tavorite LiV(PO4)F | r²SCAN+U | calculated least direct gap: 1.51 eV
LiVPO4 (space group P4122) | r²SCAN | calculated least direct gap: 2.84 eV